Compound; Symmetry; System; Theory; Remark; Theoretical bandgap [eV]; measured
cesium hexafluorostannate; P-3m1, no. 164; -; DFT (r2SCAN); -; 6.65; -
ZrTiMoN3; P312, no. 149; -; HISS; -; 0.00; -
AuAl(010) slab; Pnma, no. 62; 3.5 Å film; hybrid DFT (HSE06); -; 0.00; bulk AuAl (phase not stated): band gap 0 eV (metallic, no gap)
ZnAl4O7; C2/c, no. 15; -; hybrid DFT (HSE06); -; 5.85; -
B1 lead(II) sulfide; -; on the r2SCAN+rVV10 structure; HSE06 with spin-orbit coupling; -; 0.30; band gap 0.41 eV (cubic, 298 K)
Cs3Ac2NpSe6; C2/m; -; hybrid DFT (HSE06); -; 2.29; -
MnSnSi2O6; C2/c; -; r²SCAN+U; -; 3.75; -
thortveitite-type indium disilicate; -; -0.8% uniaxial strain along [010]; evGW0@r²SCAN; doubtful: the step to a band edge, which was taken from another method's bands, may not hold here; 5.69; -
HfxTi1−xS3 (x = 0.633); P2_1/m, no. 11; random alloy; hybrid DFT (HSE06); -; 1.60; -
Cu3AuAl4; P4/mmm; on the lattice of Rh3AuAl4; WC; -; 0.00; -
LiSr4Ta2NbO12; I4/mmm; -; hybrid DFT (HSE06); -; 4.11; -
MoAl; Cmmm, no. 65; -; DFT (r2SCAN); -; 0.00; -
Y7Cu3Te12; P1, no. 1; -; hybrid DFT (HSE06); -; 1.00; -
CsMg4SbBi2; P4/mmm, no. 123; -; HLE17; -; 1.20; -
Cu2ZnSiSe2S2; C2, no. 5; -; hybrid DFT (HSE06); -; 2.07; -
CrAl4(101) slab; I4/m, no. 87; 12.1 Å film; hybrid DFT (HSE06); -; 0.00; -
RhIrZnSi; F-43m; -; hybrid DFT (HSE06); -; 0.00; -
Rb2MnBr2Cl2; Immm, no. 71; -; hybrid DFT (HSE06); -; 4.64; -
Na2ScNpS4; P2/m, no. 10; -; hybrid DFT (HSE06); -; 1.03; -
BaMnCoAs2; I-4m2, no. 119; -; DFT (r2SCAN); -; 0.00; -
C6H2B2Cl2S4; P-1; at 2 GPa; GW (G0W0 from r²SCAN); -; 4.52; -
CaTmAgTe3; P2_1/m, no. 11; -; hybrid DFT (HSE06); 4f levels left out; 1.18; -
La5Sn3P; P6_3/mcm, no. 193; -; hybrid DFT (HSE06); -; 0.00; -
C10H9Cl3IO4S4; P-1, no. 2; -; r²SCAN+rVV10; -; 0.74; -
Cs2Tl3AgF12; R-3m, no. 166; -; hybrid DFT (HSE06); -; 2.52; -
ZnCuSn2O6; R3, no. 146; -; PBEsol+DMFT; -; 3.16; -
ErCo(CN)6·4H2O; Cmcm, no. 63; -; r²SCAN+rVV10; 4f levels left out; 4.81; -
Sn2VF6; P-3m1, no. 164; -; r²SCAN+U; -; 1.42; -
C10H10Li2O8S2; P2_1/c, no. 14; -; hybrid DFT (HSE06); -; 3.80; -
Ni2ZnAl2(0001) slab; P-3m1, no. 164; 4.9 Å film; hybrid DFT (HSE06); -; 0.00; -
Sn17Te7S24Cl20; P1; -; hybrid DFT (HSE06); -; 0.21; -
Co5Ni3Cu2; Amm2, no. 38; -; hybrid DFT (HSE06); -; 0.00; -